First-principles data

crystal; symmetry; functional; result
Sc2Te; Pnma; r²SCAN; "elastic stiffness constant C11 105 GPa; elastic stiffness constant C12 53.9 GPa; elastic stiffness constant C13 50.6 GPa; elastic stiffness constant C22 113 GPa; elastic stiffness constant C23 47.6 GPa; elastic stiffness constant C33 132 GPa"
Ca2NiN2; I4/mmm; r²SCAN; "elastic stiffness constant C11 161 GPa; elastic stiffness constant C12 50.0 GPa; elastic stiffness constant C13 46.7 GPa; elastic stiffness constant C33 233 GPa; elastic stiffness constant C44 38.2 GPa; elastic stiffness constant C66 66.7 GPa"
Ag3BiCd2O6; C2/m; r²SCAN; "elastic stiffness constant C11 135 GPa; elastic stiffness constant C12 67.5 GPa; elastic stiffness constant C13 76.0 GPa; elastic stiffness constant C22 131 GPa; elastic stiffness constant C23 70.9 GPa; elastic stiffness constant C33 287 GPa"
C40H24CuN6O6; P-1; r2SCAN+rVV10; "elastic stiffness constant C24 -0.3 GPa; elastic stiffness constant C25 2.9 GPa; elastic stiffness constant C26 1.1 GPa; elastic stiffness constant C34 0.4 GPa; elastic stiffness constant C35 7.7 GPa; elastic stiffness constant C36 4.1 GPa"
Ti3Ge; Cmcm; r²SCAN; "elastic stiffness constant C44 59.1 GPa; elastic stiffness constant C55 89.3 GPa; elastic stiffness constant C66 57.9 GPa"
La2Pt8Ge; Amm2; r²SCAN; "elastic stiffness constant C44 50.6 GPa; elastic stiffness constant C55 71.2 GPa; elastic stiffness constant C66 50.6 GPa"
Cu2ZrGa; Fm-3m; r²SCAN; "elastic stiffness constant C11 178 GPa; elastic stiffness constant C12 124 GPa; elastic stiffness constant C44 61.6 GPa"
Ca2Pt2Bi3; C2/m; r2SCAN+rVV10; "elastic stiffness constant C44 23.1 GPa; elastic stiffness constant C55 17.0 GPa; elastic stiffness constant C66 22.6 GPa; elastic stiffness constant C15 -2.3 GPa; elastic stiffness constant C25 -7.0 GPa; elastic stiffness constant C35 5.3 GPa"
AgAu4Zn; C2/m; r²SCAN; "elastic stiffness constant C11 168 GPa; elastic stiffness constant C12 128 GPa; elastic stiffness constant C13 116 GPa; elastic stiffness constant C22 157 GPa; elastic stiffness constant C23 127 GPa; elastic stiffness constant C33 178 GPa"
Bi2RuO6; C2/m; r²SCAN; elastic stiffness constant C46 -6.3 GPa
C14H20Cl2N2Na2O7S2; C2; r2SCAN+rVV10; "elastic stiffness constant C11 33.8 GPa; elastic stiffness constant C12 10.0 GPa; elastic stiffness constant C13 11.7 GPa; elastic stiffness constant C22 30.7 GPa; elastic stiffness constant C23 12.8 GPa; elastic stiffness constant C33 24.3 GPa"
SrZn2InGa; Imm2; r²SCAN; "elastic stiffness constant C11 110 GPa; elastic stiffness constant C12 12.7 GPa; elastic stiffness constant C13 37.2 GPa; elastic stiffness constant C22 106 GPa; elastic stiffness constant C23 42.8 GPa; elastic stiffness constant C33 102 GPa"
Ti6RuZn5; Cmmm; r²SCAN; "elastic stiffness constant C11 257 GPa; elastic stiffness constant C12 40.8 GPa; elastic stiffness constant C13 115 GPa; elastic stiffness constant C22 263 GPa; elastic stiffness constant C23 120 GPa; elastic stiffness constant C33 181 GPa"
SrFeGe2; P2_1/m; r²SCAN; elastic stiffness constant C46 0.9 GPa
CsUO3Br; P2_1/m; r2SCAN+rVV10; "elastic stiffness constant C44 18.2 GPa; elastic stiffness constant C55 6.6 GPa; elastic stiffness constant C66 21.6 GPa; elastic stiffness constant C15 -0.9 GPa; elastic stiffness constant C25 3.7 GPa; elastic stiffness constant C35 -0.1 GPa"
WMo3Te2Se2S4; P3m1; r2SCAN+rVV10; "elastic stiffness constant C11 194 GPa; elastic stiffness constant C12 54.3 GPa; elastic stiffness constant C13 11.3 GPa; elastic stiffness constant C33 50.2 GPa; elastic stiffness constant C44 15.6 GPa; elastic stiffness constant C14 -0.2 GPa"
Sc3Mg2Al; P4/mmm; r²SCAN; "elastic stiffness constant C11 82.7 GPa; elastic stiffness constant C12 46.4 GPa; elastic stiffness constant C13 52.0 GPa; elastic stiffness constant C33 70.8 GPa; elastic stiffness constant C44 72.7 GPa; elastic stiffness constant C66 59.2 GPa"
Y3Ga5SiO14; P3; r²SCAN; "elastic stiffness constant C11 187 GPa; elastic stiffness constant C12 119 GPa; elastic stiffness constant C13 103 GPa; elastic stiffness constant C33 313 GPa; elastic stiffness constant C44 35.5 GPa; elastic stiffness constant C14 6.9 GPa"
BaTaF7; P21/m; r²SCAN; "elastic stiffness constant C11 56.3 GPa; elastic stiffness constant C12 34.3 GPa; elastic stiffness constant C13 25.4 GPa; elastic stiffness constant C22 98.3 GPa; elastic stiffness constant C23 33.5 GPa; elastic stiffness constant C33 85.1 GPa"
NaBNH5; Pbca; r2SCAN+rVV10; "elastic stiffness constant C44 6.0 GPa; elastic stiffness constant C55 8.4 GPa; elastic stiffness constant C66 5.2 GPa"
Rh2CuZn3; Cmmm; r²SCAN; "elastic stiffness constant C44 108 GPa; elastic stiffness constant C55 115 GPa; elastic stiffness constant C66 48.1 GPa"
CsGdCdSe3; Cmcm; r2SCAN+rVV10; "elastic stiffness constant C11 63.0 GPa; elastic stiffness constant C12 15.5 GPa; elastic stiffness constant C13 13.6 GPa; elastic stiffness constant C22 34.0 GPa; elastic stiffness constant C23 10.4 GPa; elastic stiffness constant C33 77.6 GPa"
rock-salt ThN; Fm-3m; r²SCAN; "elastic stiffness constant C11 340 GPa; elastic stiffness constant C12 110 GPa; elastic stiffness constant C44 78.4 GPa"
YbCuPb; P6_3/mmc; r²SCAN; "elastic stiffness constant C11 125 GPa; elastic stiffness constant C12 55.4 GPa; elastic stiffness constant C13 35.9 GPa; elastic stiffness constant C33 62.6 GPa; elastic stiffness constant C44 32.6 GPa"
SrNiAs2; Cmcm; r²SCAN; "elastic stiffness constant C44 22.9 GPa; elastic stiffness constant C55 28.4 GPa; elastic stiffness constant C66 50.9 GPa"
MoCrRh4; Amm2; r²SCAN; "elastic stiffness constant C44 119 GPa; elastic stiffness constant C55 92.4 GPa; elastic stiffness constant C66 116 GPa"
Tl3V5O14; P31m; r²SCAN; "elastic stiffness constant C11 139 GPa; elastic stiffness constant C12 74.9 GPa; elastic stiffness constant C13 25.5 GPa; elastic stiffness constant C33 26.1 GPa; elastic stiffness constant C44 16.0 GPa; elastic stiffness constant C15 0.7 GPa"
LuZn2; Imma; r²SCAN; "elastic stiffness constant C11 168 GPa; elastic stiffness constant C12 40.3 GPa; elastic stiffness constant C13 50.4 GPa; elastic stiffness constant C22 141 GPa; elastic stiffness constant C23 50.5 GPa; elastic stiffness constant C33 144 GPa"
Ta2NbWB4; Amm2; r²SCAN; "elastic stiffness constant C44 247 GPa; elastic stiffness constant C55 208 GPa; elastic stiffness constant C66 270 GPa"
Ba2PtSi; R3m; r2SCAN+rVV10; "elastic stiffness constant C11 51.2 GPa; elastic stiffness constant C12 20.7 GPa; elastic stiffness constant C13 2.7 GPa; elastic stiffness constant C33 29.1 GPa; elastic stiffness constant C44 1.2 GPa; elastic stiffness constant C14 0.7 GPa"
Ba2N2F; C2/c; r²SCAN; "elastic stiffness constant C44 19.0 GPa; elastic stiffness constant C55 24.2 GPa; elastic stiffness constant C66 20.8 GPa; elastic stiffness constant C15 1.8 GPa; elastic stiffness constant C25 -2.2 GPa; elastic stiffness constant C35 8.7 GPa"
HfPd6Sb; P4/mmm; r²SCAN; "elastic stiffness constant C11 262 GPa; elastic stiffness constant C12 114 GPa; elastic stiffness constant C13 144 GPa; elastic stiffness constant C33 248 GPa; elastic stiffness constant C44 84.1 GPa; elastic stiffness constant C66 42.2 GPa"